* rhombohedral WZr₂SiO₈ in R3m: r2SCAN meta-GGA unit cell volume (hexagonal axes) 936.5 Å³, number of formula units Z 3
* orthorhombic CdPdYGe₂ in F222: r2SCAN meta-GGA unit-cell volume 388.7 Å³, number of atoms in the cell 20, volume per atom 19.44 Å³
* tetragonal Co₂GdGe₂ in I4/mmm: PBEsol+U (remark: not the ground state) conventional cell volume (10 atoms) 154.6 Å³
* As2O3 in Pna21: HSE06+D3 unit cell volume (Z = 4) 318.4 Å³
* tetragonal MgBaO₂ in P4/nmm: rigid-ion Morse (force field) cell volume 121.8 Å³, number of atoms in the cell 8
* tetragonal EuBa₂SbO₆ in I4/m: r²SCAN+rVV10 cell volume V (20 atoms) 304.8 Å³, volume per atom 15.24 Å³
* LaFeIrGa2 in I-4m2: MACE-MPA-0 (machine-learned potential) (remark: doubtful: it relaxed to a cell whose proportions differ from the given one's by over 8%) conventional cell volume 188.2 Å³, number of atoms in the cell 10, volume per atom 18.82 Å³
* monoclinic Pb₃STeSe in C2: PET-MAD-S 1.6 (machine-learned potential) unit-cell volume (Z = 2) 366.0 Å³